Calculated properties

- Bi$_2$IrO$_5$ [P1]: r2SCAN+rVV10 conventional cell volume 868.5 Å³, number of atoms in the cell 64
- Rb$_2$CrF$_5$ [P4/mmm]: PET-OMat-S+D3(BJ) (machine-learned potential) conventional cell volume (8 atoms) 154.9 Å³, volume per atom 19.36 Å³
- MnFe4Pd11 [Cm]: PBE conventional cell volume (32 atoms) 469.0 Å³, volume per atom 14.66 Å³
- Ca$_3$Mg [P6$_3$/mmc]: MEAM (force field) conventional cell volume (8 atoms) 292.2 Å³
- La$_3$Y [Pm$\bar{3}$m]: LDA conventional cell volume (Z = 1) 127.3 Å³
- Li4CoFeS4 [P1]: r2SCAN conventional cell volume 165.4 Å³, number of formula units Z 1
- BaNb$_2$P$_2$O$_{11}$ [R$\bar{3}$m]: PET-OMat-S+D3(BJ) (machine-learned potential) conventional cell volume (hexagonal axes) 720.5 Å³, number of formula units Z 3, volume per atom 15.01 Å³
- YErCoGe$_2$ [C2/m]: PBE conventional cell volume (20 atoms) 391.8 Å³
- CdHgSTe [Cm]: PET-OMat-S (machine-learned potential) conventional cell volume 501.0 Å³, number of formula units Z 4
- Sr2Zn6In [P-3m1]: SevenNet-l3i5 (machine-learned potential) conventional cell volume (9 atoms) 198.3 Å³
- HfVSe$_3$Te [P3m1]: r2SCAN+D3(BJ) conventional cell volume 143.2 Å³, number of atoms in the cell 6
- CsNa2Sn2Cl7 [Imm2]: r2SCAN+rVV10 conventional cell volume 691.2 Å³, number of atoms in the cell 24, volume per atom 28.80 Å³
- MoCrN [P4/nmm]: HSE06 conventional cell volume (6 atoms) 61.97 Å³
- Ta$_2$MoSe$_2$Te$_4$ [P3m1]: r2SCAN+rVV10 conventional cell volume 233.0 Å³, number of atoms in the cell 9
- Y$_2$PdZnO$_6$ [R$\bar{3}$]: PBEsol conventional cell volume (hexagonal axes) 346.3 Å³, number of atoms in the cell 30
- LiDyZrS$_4$ [Imma]: r2SCAN conventional cell volume (28 atoms) 650.2 Å³, volume per atom 23.22 Å³
- CoRhPt$_4$Al$_6$ [I4/mmm]: PBEsol conventional cell volume (24 atoms) 329.1 Å³, volume per atom 13.71 Å³
- W$_2$Mo$_2$S$_7$Se [Pm]: GFN1-xTB (tight binding) conventional cell volume (12 atoms) 208.8 Å³
- Rb3Ca2MgCl9 [P-3m1]: r2SCAN+rVV10 conventional cell volume 422.6 Å³, number of formula units Z 1
- Mn$_6$O$_5$F$_7$ [P1]: r2SCAN+U conventional cell volume 203.8 Å³, number of formula units Z 1
- Ba$_2$LaS$_3$ [P$\bar{3}$m1]: HSE06 conventional cell volume 178.2 Å³, number of formula units Z 1, volume per atom 29.70 Å³
- NbRuOsGa [F$\bar{4}$3m]: r2SCAN conventional cell volume (Z = 4) 236.3 Å³
- Ti$_2$SiGe [C2/m]: r2SCAN conventional cell volume 121.7 Å³, number of atoms in the cell 8
- KNiTl(CN)$_2$ [P4/mmm]: r2SCAN conventional cell volume 127.9 Å³, number of formula units Z 1
- Ti$_2$GeSi$_3$ [C2]: SevenNet-0 (machine-learned potential) conventional cell volume 176.2 Å³, number of formula units Z 2, volume per atom 14.69 Å³
- chalcopyrite silver aluminum selenide: r2SCAN conventional cell volume 393.1 Å³, number of atoms in the cell 16
- Gd$_3$In$_5$O$_{12}$ [P$\bar{3}$m1]: r2SCAN conventional cell volume (Z = 1) 284.8 Å³
- TiPd$_4$Pt$_3$ [Immm]: r2SCAN conventional cell volume (16 atoms) 239.8 Å³
- NaErP$_4$O$_{12}$ [P2$_1$/c]: r2SCAN conventional cell volume 894.2 Å³, number of formula units Z 4, volume per atom 12.42 Å³
- TaNi$_4$ [I4/m]: r2SCAN conventional cell volume (10 atoms) 117.2 Å³
- Cs6ZnTl6Ge6 [R-3m]: r2SCAN conventional cell volume (hexagonal axes, 57 atoms) 2446 Å³, volume per atom 42.92 Å³
- A-lanthanum oxide: PBE conventional cell volume (Z = 1) 84.24 Å³